Computed values

formula, symmetry, method, result
LaSc7In24S48, "R3, No. 146", r2SCANh, "cell volume V (hexagonal axes, 240 atoms) 5316 Å³"
Nb2ReRh, Fm-3m, DFT (r2SCAN), cell volume V 258.6 Å³; number of formula units Z 4
Al5P2AsN2, I-4m2, DFT (r2SCAN), cell volume V (20 atoms) 321.2 Å³; volume per atom 16.06 Å³
Hg4S3Se, Pmn21, PET-OMat-S (machine-learned potential), cell volume V 446.9 Å³; number of formula units Z 2
pure-silica chabazite (SiO2), "R-3m, No. 166", DFT (r2SCAN), "cell volume V (hexagonal axes, 108 atoms) 2376 Å³; volume per atom 22.00 Å³"
Ta5Al, "Cmmm, No. 65", MACE-MPA-0 (machine-learned potential), cell volume V 212.4 Å³; number of formula units Z 2; volume per atom 17.70 Å³
LaSb2 (lanthanum diantimonide), "P4/nmm, No. 129", HSEsol, cell volume V 175.5 Å³; number of formula units Z 2
ReNiSn, "P-43m, No. 215", DFT (r2SCAN), cell volume V (12 atoms) 201.5 Å³; volume per atom 16.79 Å³
BiSbSe2Te, "R-3m, No. 166", SevenNet-0+D3(BJ) (machine-learned potential), cell volume V (hexagonal axes) 868.6 Å³; number of atoms in the cell 30
Na2HfWO6, R-3, DFT (r2SCAN), cell volume V (hexagonal axes) 359.1 Å³; number of atoms in the cell 30
ZnRhTe, F-43m, WC, cell volume V 227.7 Å³; number of atoms in the cell 12
LiTaO3 (lithium tantalate), "P4/mbm, No. 127", DFT (LDA), cell volume V (10 atoms) 109.7 Å³
Sc2AgSe, "Cmcm, No. 63", DFT (r2SCAN), cell volume V 330.6 Å³; number of formula units Z 4
Nb5Zn, "P-62m, No. 189", PET-OMAD-S (machine-learned potential), cell volume V (Z = 1) 104.0 Å³; volume per atom 17.33 Å³
RbCdCl2Br, "P4/mmm, No. 123", DFT (LDA), cell volume V 142.0 Å³; number of atoms in the cell 5
Sn2GeSTe2, "Cm, No. 8", DFT (r2SCAN), cell volume V 346.2 Å³; number of atoms in the cell 12; volume per atom 28.85 Å³